At the MS-B86bl level, HfTiNiSi₂ [#26] shows a volume per atom of 15 Å^3/atom.
According to DFT-r2SCAN, ordered W₀.₈Mo₀.₂Cr [#123] has an elastic modulus c11 of 527 GPa, an elastic modulus c12 of 162 GPa, an elastic modulus c13 of 162 GPa, an elastic modulus c33 of 525 GPa, an elastic modulus c44 of 116 GPa and an elastic modulus c66 of 117 GPa.
According to DFT-r2SCAN, Ba(O₂)Cl [#115] has a volume per atom of 23 Å^3/atom.
At the r2SCAN shifted to the HSE06 gap + SOC level, Tl₆CdI₂Br₆ [#225] shows a long-wavelength index of refraction of 2.19, an ε∞ of 4.80, an index of refraction at 589 nm of 2.36, a photon energy at which the direct absorption coefficient reaches 1 μm⁻¹ of 2.68 eV, a calculated absorption onset relative to the band gap of 0.18 eV and a photon energy at which the direct absorption coefficient reaches 10 μm⁻¹ of 3.23 eV.
At the r2SCAN+rVV10 level, silicon diselenide (SiSe₂) [#14] shows a conduction-band effective mass of 0.64 m_e.
According to DFT-r2SCAN, Mg2Ti3O8 [C2/m] has a conduction-band effective mass of 1.80 m_e.
According to r2SCAN+rVV10, C₁₄H₁₅N₅S [#2] has a me* (5° from [101]) of 2.2 m_e, an electron effective mass at 13° from the normal to the ac plane of 11 m_e and a me* (22° from [10−1]) of 31 m_e.
According to r2SCAN shifted to the HSE06 gap, AlPaGeO6 [P-31c] has a photon energy at which the direct absorption coefficient reaches 1 μm⁻¹ of 4.75 eV, a calculated absorption onset relative to the band gap of 0.18 eV, a photon energy at which the direct absorption coefficient reaches 10 μm⁻¹ of 5.42 eV, an absorption coefficient at 589 nm from direct transitions of 0.00 per μm and an ideal PCE at 0.5 μm absorber thickness (direct transitions only) of 0.0 %.
At the r2SCAN+rVV10 level, Li₂Pb₃Se₄ [#12] shows a volume per atom of 25 Å^3/atom.
According to r2SCAN+SOC, La₂GaSe [#166] has an electronic DOS in a window of about ±0.2 eV centered on the Fermi energy of 0.494 states/eV per atom.
According to DFT-r2SCAN, ordered Pd₃Sn₀.₇₅Si₀.₂₅ [#123] has an unscreened Drude plasma frequency ħω_p of 1.84 eV, a minimum unscreened ħω_p over polarizations of 1.79 eV, a −Re(ε)/Im(ε) at a wavelength of 633 nm of 0.27, a solar energy absorption of an opaque layer of 35 %, a light transmittance τv of a 10 nm layer of 15 % and a hyperbolic bandwidth of 0.00 eV.
According to r2SCAN + SOC, Ca₂GeS₃ [#71] has a Sa (undoped, 900 K) of -346 μV K⁻¹, an intrinsic b-axis thermopower at 900 K of -416 μV K⁻¹ and a thermoelectric power of the undoped crystal parallel to the c axis at 900 K of 550 μV K⁻¹.
According to DFT-r2SCAN, Nb₃B₂ [#127] has a K0 of 245 GPa.
At the r2SCAN+rVV10 level, Ca₅MnSe₆ [#12] shows a minimum Mn–Se interatomic distance of 2.81 Å and a minimum Ca–Se interatomic distance of 2.91 Å.
At the DFT-r2SCAN level, CaYb(CN2)Cl2 [Cm] shows a magnetic moment per atom of 0.0 μ_B/atom.
At the r2SCAN+rVV10 level, Ba₆Bi₂NF [#225] shows a reflectance at 450 nm of 36 %, a reflectance at 550 nm of 28 %, a reflectance at 633 nm of 20 % and a reflectance at 650 nm of 18 %.
At the DFT-r2SCAN level, WRh₂Pd [#59] shows a CIE 1976 lightness of 83, a CIELAB red-green coordinate a* of -1, a CIE 1976 b* coordinate of -3 and a C* value in CIELAB color space of 3.
According to DFT-r2SCAN, Sc3PdAuIn3 [P-6] has a DOS at the Fermi level of 0.56 per eV per atom.
At the PET-OMat-S (machine-learned potential) level, BeZn6Se7 [R3m] shows a lowest zone-centre optic mode frequency (negative when imaginary) of 29.83 cm-1.
At the r2SCAN+rVV10 level, SrAl₄Se₇ [#31] shows a conduction-band effective mass of 0.50 m_e.
At the r2SCAN with HSE06 band edges level, the V_Ba defect in Ba₂SrTeO₆ [#148] (Δμ at the growth limit of lowest defect ΔHf) (remark: further charges may be stable) shows an E_f(q = 0, EF = E_VBM) of 4.02 eV, an E_f(q = -1, EF = E_VBM) of 4.13 eV and an E_f(q = -2, EF = E_VBM) of 5.50 eV.
At the PET-OMat-S (machine-learned potential) level, ordered NiCoSi₀.₇₅Ge₀.₂₅ [#6] shows a volume per atom of 11 Å^3/atom.
At the DFT-r2SCAN level, Zr₅Sn₃S [#193] shows an unscreened Drude plasma frequency ħω_p of 2.52 eV, a minimum unscreened ħω_p over polarizations of 2.06 eV, a lowest volume plasmon energy Ep of 16.95 eV, a solar energy absorption of an opaque layer of 49 %, a light transmittance τv of a 10 nm layer of 27 % and a hyperbolic bandwidth of 0.00 eV.
According to DFT-r2SCAN, Cr₂Ru₃Ir₃ [#6] has a minimum Cr–Ir interatomic distance of 2.65 Å, a minimum Cr–Ru interatomic distance of 2.65 Å and a shortest Ru–Ru bond length of 2.65 Å.
At the DFT-PBEsol level, hafnium germanate (HfGeO₄) [#141] shows a ρ_calc of 7.586 g cm⁻³ and a unit-cell parameter c of 6.242 Å.
At the HSE06 + SOC level, the InAs/Cd₀.₇₅Mg₀.₂₅S₀.₅Se₀.₅ heterojunction on InAs(110) (remark: this method failed a lab check: barrier for electrons) shows a CBO (second layer relative to the first layer) of 0.471 eV.
At the r2SCAN with HSE06 band edges level, the Bi_Pb defect in Pb₃GeO₅ [#4] (Wyckoff 2a (0.48, 0.25, 0.05), at the chemical potential limit that most favors the defect) shows an E_f(q = +1, EF = E_VBM) of -1.73 eV, an E_f(q = 0, EF = E_VBM) of 1.14 eV and an E_f(q = -1, EF = E_VBM) of 4.23 eV.
At the DFT-r2SCAN level, EuPt4Ag [F-43m] shows a volume-specific absorption cross-section σ_abs/V of a small sphere in H₂O (400–700 nm) of 18 μm²/μm³ and a volume-specific absorption cross-section σ_abs/V of a small sphere in H₂O (700–1350 nm) of 4.4 μm²/μm³.
According to r2SCAN+rVV10, α-molybdenum disilicide [#139] has an adhesion energy per unit area on GaN(10−10) at the r²SCAN+rVV10 level of 2.81 J m-2, a specific interfacial energy σ with the (10−10) face of GaN calculated using r2SCAN+rVV10 of 2.02 J m-2 and an adhesion-to-cohesion ratio for contact with GaN(10−10) at the r²SCAN-rVV10 level of 0.51.
According to DFT-r2SCAN, Ga₂AlP₂Sb [#156] (pressurized to 1.5 GPa) has a lattice parameter a of 3.992 Å, a unit-cell parameter c of 9.802 Å, a ρ_calc of 4.297 g cm⁻³, an average distance from each atom to its closest neighbor of 2.392 Å, a minimum distance from Ga to its nearest neighbors of 2.345 Å and a maximum first-shell bond length around gallium of 2.624 Å.
According to r2SCAN+rVV10, half-Heusler TiPtGe [F-43m] has a modulus of rigidity (G) of 68 GPa and a tensile modulus of 181 GPa.
According to r2SCAN+DMFT at 600 K with a fixed double counting, Tb₃Co₂Ge₃ [#63] (remark: 4f levels left out) has a visible light transmittance of a 10 nm metal film (DMFT) of 29 %, an Eg from paramagnetic DMFT optics of 0.0 eV, a DMFT optical conductivity integrated up to 0.5 eV, normalized to the band-structure value of 94 %, an α(5000 nm) from DMFT of 19.4 per μm, a 5000 nm optical reflectivity within DMFT of 77 % and a share of incident solar energy absorbed by a flat surface in DMFT of 50.5 %.